* HfGe (Cmcm): DFT-r2SCAN states at Fermi level with spin-orbit coupling 0.24 per eV per atom
* C$_{12}$H$_{10}$ClFN$_2$O$_2$ (P$\bar{1}$): r2SCAN+rVV10 elastic constant (C44) 7.4 GPa, elastic constant (C55) 4.8 GPa, elastic constant (C66) 4.2 GPa, elastic constant (C14) -0.3 GPa, elastic constant (C15) 0.0 GPa, elastic constant (C16) 0.5 GPa